Computed values

Crystal; Space group; System; Theory; Remark; Result
amorphous LaAlO3; -; tungsten on the aluminum site, site-to-site average; hybrid DFT (HSE06); "this method failed its lab check; a learned potential made the glass"; "effective correlation energy U for charge state +2 0.71 eV; effective correlation energy U for charge state +1 0.30 eV; effective correlation energy U for charge state 0 0.66 eV"
RaLaEuZnO5; Fmmm; -; DFT (r2SCAN); -; mean atomic volume 15.1 Å^3/atom
Hf3ScGe4Sb4; P-1; -; DFT (PBEsol); -; mean atomic volume 20.3 Å^3/atom
NiY4Te2Se; P2/m; -; r2SCAN+rVV10; -; mean atomic volume 26.1 Å^3/atom
P4/nmm NaMgAs(101) on I4/mmm Pr2O2Te(103), fit 2; -; -; r2SCAN+rVV10 with HSE06 band edges; 4f levels left out; "ΔE_v (NaMgAs relative to Pr2O2Te) 0.477 eV; ΔE_c (NaMgAs relative to Pr2O2Te) -0.0145 eV"
AuKC2; P4_2/mmc; biaxially strained by +2.4% in the (001) plane; DFT (PBEsol); -; theoretical band gap 2.04 eV
BaNbF7; P21/m; at 300 K; DFT (r2SCAN); -; "lattice thermal conductivity (κ_l) along [100] 0.73 W/m·K; lattice thermal conductivity κ_l in the b direction 0.81 W/m·K; lattice thermal conductivity κ_l in the c direction 0.89 W/m·K"
Ni2Cu5Sn6Bi2; P-3m1; -; DFT (r2SCAN); -; mean atomic volume 19.5 Å^3/atom
Ca2SeCl2; P-3m1; -; r2SCAN+rVV10; -; "mass density 2.88 g cm⁻³; energy relative to competing phases 19 meV atom⁻¹; E_coh 4.55 eV/atom"
IrSnCuS4; Imma; -; DFT (r2SCAN); -; "density of states effective mass for electrons 0.48 m_e; effective density of states in the conduction band at 300 K 8.3e+18 cm⁻³; energy separation between the two lowest conduction bands 0.28 eV; hole eff. mass 0.84 m_e; hole DOS effective mass 1.9 m_e; valence-band effective DOS at 300 K 6.6e+19 cm⁻³"
FePd2Pt8; C2/m; -; DFT (r2SCAN); -; net spin moment 0.57 μ_B/atom
orthorhombic RuSb2(101) on cubic Rb2PtCl6(100); -; -; r2SCAN+rVV10; -; "work of separation per unit area 0.447 J/m2; shortest film–substrate distance 2.49 Å; interfacial dipole 1.22 eV"
Fe2YSiP; I4mm; -; DFT (r2SCAN); -; "Fermi-level DOS projected onto Y 4d orbitals (per eV per Y atom) 0.39; Fermi-level DOS projected onto Fe 3d orbitals (per eV per Fe atom) 0.85; Fermi-level DOS projected onto Si 3p orbitals (per eV per Si atom) 0.10; Fermi-level DOS projected onto P 3p orbitals (per eV per P atom) 0.092"
CaSrO2; P4/mmm; at p = 8 GPa; PET-OMAD-S (machine-learned potential); -; "softest optical mode frequency at q = 0 (negative if unstable) 143.3 cm-1; mean phonon thermal conductivity κ_ph at a temperature of 300 K 11.11 W/m·K; lattice contribution to the thermal conductivity normal to the c axis at 300 K 12.03 W/m·K; κ_L,c(300 K) 9.280 W/m·K; lattice thermal conductivity (κ_xx + κ_yy + κ_zz)/3 at 300 K with one isotope per element 11.22 W/m·K"
InBiS2; R-3m; -; r2SCAN+rVV10; -; "rigidity modulus 22.8 GPa; Young's modulus of elasticity 57.9 GPa; ν 0.27; mass density 6.30 g cm⁻³; bulk modulus of elasticity 40.2 GPa; universal elastic anisotropy index 2.9"
InBNP; R3m; -; mBJ; -; hole effective mass (harmonic mean over directions) 0.366 m_e